Compound  Symmetry  Functional  Remark  Result
nickel indium fluoride NiInF6  P-1, #2  r2SCAN+U  -  cell volume (Z = 1) 98.80 Å³
TlCuZrN2  P-4m2  DFT-LDA  -  volume of the unit cell 85.21 Å³; number of atoms in the cell 5
Na2ZnHgH6  Fm-3m  WC  -  cell volume 437.0 Å³; number of atoms in the cell 40; volume per atom 10.92 Å³
titanium platinum indium antimonide Ti2Pt2InSb  I-42d, #122  r2SCAN+SOC  -  unit cell volume 473.9 Å³; number of atoms in the cell 24; volume per atom 19.74 Å³
intermetallic Ru3PtAl4  Pmmm, #47  SevenNet-0 (machine-learned potential)  -  cell volume (8 atoms) 109.9 Å³
sodium calcium vanadium fluoride NaCaVF6  P4_2nm, #102  r2SCAN+U  -  unit cell volume (18 atoms) 248.2 Å³
In3AlAs2Sb2  Cmm2  r2SCAN+rVV10  -  unit-cell volume 476.7 Å³; number of formula units Z 2
CuGa2AsS2  I-4m2, #119  PET-OMAD-S (machine-learned potential)  -  unit cell volume 236.5 Å³; number of atoms in the cell 12; volume per atom 19.71 Å³
silica  C2/c, #15  r2SCAN meta-GGA  -  cell volume (Z = 8) 346.4 Å³; volume per atom 14.43 Å³
Nb2MoRu4Cu  P4/mmm  MACE-MPA-0 (machine-learned potential)  doubtful: it relaxed to a cell whose proportions differ from the given one's by over 8%  volume of the conventional unit cell 120.1 Å³; number of atoms in the cell 8
gallium aluminum nitride GaAl2N3  Immm, #71  DFT-LDA  -  unit cell volume 101.7 Å³; number of atoms in the cell 12; volume per atom 8.479 Å³
SnPtS2Se2  Pm, #6  MACE-MPA-0+D3(BJ) (machine-learned potential)  doubtful: it relaxed to a cell whose proportions differ from the given one's by over 8%  volume of the unit cell 268.1 Å³; number of atoms in the cell 12
zirconium niobium ruthenium carbide ZrNbRuC  P6_3mc, #186  DFT (PBEsol)  -  volume of the unit cell (Z = 2) 114.2 Å³
magnesium cadmium oxide Mg5CdO6  C2/m, #12  SevenNet-0 (machine-learned potential)  -  unit cell volume (24 atoms) 248.4 Å³; volume per atom 10.35 Å³
lanthanum manganese iron boride La2Mn13Fe4B2  C2/m, #12  DFT (PBE)  -  unit cell volume 555.7 Å³; number of formula units Z 2
K4Cl3F  Pm-3m  DFT (PBE)  -  conventional cell volume 240.9 Å³; number of atoms in the cell 8